Computed values

CuAuGa2O4 (P-6m2) (at 600 K) was studied in r²SCAN, where its wavenumber below which modes carry 50% of the heat in a polycrystal with 100 nm grains equals 106 1/cm and its wavenumber below which modes carry 90% of the heat in a polycrystal with 100 nm grains equals 304 1/cm.
a-ZrO<sub>2</sub> with a largely disordered BaRu metal gate, with 2 interfacial O atoms per nm² was studied in r²SCAN with HSE06 band edges (remark: a learned potential made the glass; doubtful), where its barrier height Φ<sub>Bp</sub> equals 4.299 eV.
Al2 Ga1 P2 Sb1 (P3m1) was studied in PET-MAD-S 1.6 (machine-learned potential), where its lowest zone-center optical phonon frequency (negative if imaginary) equals 62.87 1/cm, its isotropic average of the lattice thermal conductivity tensor at room temperature equals 29.71 W/(m·K), its in-plane (⊥ c) lattice thermal conductivity at room temperature equals 35.77 W/(m·K), its phonon thermal conductivity along the c-axis at room temperature equals 17.59 W/(m·K) and its isotopically pure lattice thermal conductivity κ<sub>pure</sub> at room temperature, averaged over x, y and z equals 30.17 W/(m·K).
the lead technetium fluoride PbTcF<sub>6</sub> (C2/m) was studied in r²SCAN, where its T<sub>N</sub> equals 2.3 K, its T<sub>ord</sub> (mean field) equals 3.0 K, its paramagnetic Curie temperature θ<sub>p</sub> equals -3.9 K, its total magnon bandwidth W<sub>mag</sub> equals 0.59 meV, its spin-wave velocity along the fastest direction equals 0.46 km/s and its min. magnon speed equals 0.23 km/s.
the strontium lead sulfide SrPb<sub>4</sub>S<sub>5</sub> (Immm) was studied in r²SCAN shifted to the HSE06 gap + spin-orbit coupling, where its real part of the refractive index for E ∥ a at 589 nm equals 4.15, its b-axis refractive index at 589 nm equals 4.70 and its index of refraction along c at a wavelength of 589 nm equals 4.04.
Within r²SCAN, intermetallic Ce<sub>2</sub>Rh<sub>2</sub>Ga (C2/c) is found to have a second-order elastic constant C<sub>46</sub> of 4.3 GPa.
the zirconium manganese arsenide ZrMnAs (P-62m) was studied in r²SCAN, where its largest magnetic moment from the spin density integrated over an atomic sphere equals 3.34 μB.
VHf2SeS5 (Cm) was studied in PBEsol+DMFT, where its computed electronic band gap equals 0.0 eV.
Within r²SCAN+rVV10, the iron gallium sulfide FeGa<sub>2</sub>S<sub>5</sub> (Pmn2<sub>1</sub>) is found to have a maximum on-site magnetic moment of 3.20 μB, a magnetisation μ<sub>0M</sub> of 0.00 T and an E(lowest non-FM order) − E(FM) of -167 meV per magnetic atom.
Within r²SCAN+U, Na4Mn3SiO7 (P3) is found to have a stabilization energy of the most stable spin configuration found, collinear or not, relative to the trial's own configuration of 11.1 meV per magnetic atom, a noncollinear stabilization energy with the crystal structure held fixed of 14.1 meV per magnetic atom, an angle between moments on the nearest non-collinearly aligned neighbours of 120 deg, a noncollinear (NCL) energy gain ΔE vs. the lowest collinear (CL) state of 11.1 meV per magnetic atom, a stabilisation energy of non-coplanar magnetic order with respect to the lowest-energy planar or collinear order of 0.0 meV per magnetic atom and a stabilisation of the most favourable collinear or non-collinear magnetic structure with respect to FM of 114 meV per magnetic atom.
intermetallic HfNbMn<sub>4</sub> (F-43m) was studied in r²SCAN, where its magnitude of the spin contribution to the niobium magnetic moment in the presence of SOC equals 0.59 μB and its magnitude of the spin contribution to the manganese magnetic moment in the presence of SOC equals 3.09 μB.
intermetallic Pd<sub>9</sub>PtAu<sub>2</sub> (P4/mmm) was studied in r²SCAN, where its mean Bader basin volume V<sub>Bader</sub> of Pd equals 14.8 Å3, its mean Bader basin volume V<sub>Bader</sub> of Pt equals 16.9 Å3 and its mean Bader basin volume V<sub>Bader</sub> of Au equals 17.2 Å3.
Within r²SCAN+rVV10, Cr1 S5 Se1 Ta2 (Cm) is found to have a Fermi-level density of states of 0.39 per eV per atom.
Au2Zn2In (I4/mmm) was studied in r²SCAN, where its computed E<sub>g</sub> (with SOC) equals 0.00 eV.
Within r²SCAN+rVV10 shifted to the HSE06 gap, the cesium strontium bismuth antimonide Cs<sub>2</sub>Sr<sub>2</sub>BiSb (P4mm) is found to have a computed absorption onset energy minus bandgap of 0.45 eV, a direct absorption onset at α = 10 μm⁻¹ of 2.29 eV, a direct absorption coefficient at 589 nm of 1.8 per μm and an ideal solar conversion efficiency of a 0.5 micron thick PV cell without phonon-assisted absorption of 17.6 %.
Ti2SeS3 (P-3m1) (start: HSE06) was studied in G0W0 from HSE06 with spin-orbit coupling, where its G0W0 class margin equals 0.47 eV and its E<sub>inv</sub> (G0W0, negative for inverted bands) equals 0.47 eV.